Simulation summary

Sr2Ti2Bi2OF2 in I4/mmm | r2SCAN meta-GGA | conventional cell volume (Z = 2) 365.5 Å³
4H-Ge in P63/mmc | GFN1-xTB (tight binding) | cell volume V 195.0 Å³ | number of atoms in the cell 8
cotunnite-type CaH2 in Pnma | r²SCAN+rVV10 | volume of the unit cell (12 atoms) 140.0 Å³ | volume per atom 11.67 Å³
Zr3Ir2RhAl3 in P-62m | r2SCAN meta-GGA | conventional cell volume 155.3 Å³ | number of atoms in the cell 9
HgGe2SnSe4 in Cmmm | DFT (PBEsol) | unit-cell volume 369.3 Å³ | number of atoms in the cell 16
In2PSb in P-4m2 | DFT (PBEsol) | cell volume V (4 atoms) 119.2 Å³
KNaOsO4 in I-4 | WC | volume of the unit cell 271.0 Å³ | number of atoms in the cell 14
Ti2Pt3 in C2/m | SevenNet-l3i5 (machine-learned potential) | conventional cell volume (10 atoms) 156.2 Å³
Li2MgTa2O7 in I4/mmm | DFT (PBE) | volume of the unit cell (24 atoms) 285.0 Å³ | volume per atom 11.87 Å³
ScZr4 in I4/m | r²SCAN+rVV10 | unit cell volume (Z = 2) 231.5 Å³
ErIrSi3 in I4mm | BEEF-vdW | unit cell volume 172.5 Å³ | number of atoms in the cell 10
Nb4AgSnC2 in P-6m2 | r2SCAN meta-GGA | volume of the conventional unit cell (Z = 1) 124.4 Å³
ZrSi2N4 in Imma | DFT (PBE) | volume of the conventional unit cell (28 atoms) 289.0 Å³ | volume per atom 10.32 Å³
Ir2Cu3Al3 in P3m1 | DFT-LDA | unit cell volume 110.7 Å³ | number of atoms in the cell 8
Ni4Au2CuAgPb8 in C2/m | r2SCAN meta-GGA | unit cell volume (32 atoms) 679.5 Å³ | volume per atom 21.24 Å³
Fe2Ni12GaSn in I4/mmm | DFT (PBEsol) | cell volume (Z = 2) 357.7 Å³
SrAu2GaAl in I-4m2 | MACE-MPA-0 (machine-learned potential) | conventional cell volume (Z = 2) 221.8 Å³
Cu5ClBr4 in I4/mmm | DFT (PBE) | unit-cell volume 385.6 Å³ | number of atoms in the cell 20
C36 MgNi2 in P6_3/mmc | r2SCAN meta-GGA | unit cell volume 306.7 Å³ | number of formula units Z 8
Ga4AlP4Sb in Cm | HSE06 hybrid DFT | conventional cell volume 438.4 Å³ | number of formula units Z 2
LiNa3O2 in R-3m | DFT (PBEsol) | cell volume V (hexagonal axes) 327.1 Å³ | number of formula units Z 3
CaBeB in P-6m2 | r²SCAN+rVV10 | volume of the unit cell 44.40 Å³ | number of atoms in the cell 3
NdRuAsO in P4/nmm | mBEEF | unit cell volume 139.3 Å³ | number of formula units Z 2
CdMnSeTe in R-3m | DFT-LDA | conventional cell volume (hexagonal axes, Z = 6) 500.2 Å³
GeTe3 in Pmm2 | r²SCAN+rVV10 | unit cell volume (4 atoms) 120.8 Å³ | volume per atom 30.20 Å³
corundum-type Ti2O3 | MACE-MPA-0 (machine-learned potential) | unit-cell volume (hexagonal axes) 316.8 Å³ | number of formula units Z 6
ScHf8Sn3B12 in P-3m1 | r2SCAN meta-GGA | conventional cell volume 630.2 Å³ | number of formula units Z 2
Nb4N5 in I4/m | PET-OMat-S (machine-learned potential) | conventional cell volume (18 atoms) 207.7 Å³
SrIrO4 in P2_1/c | r2SCAN meta-GGA | unit cell volume 352.6 Å³ | number of atoms in the cell 24
SrLaAlO4 in P4_2/nmc | r2SCAN meta-GGA | volume of the unit cell 712.9 Å³ | number of formula units Z 8
CdAlInTe4 in I-4 | DFT (PBE) | unit cell volume 494.9 Å³ | number of atoms in the cell 14
SrLi2O2 in I4_1/amd | r2SCAN meta-GGA | volume of the conventional unit cell 273.1 Å³ | number of formula units Z 4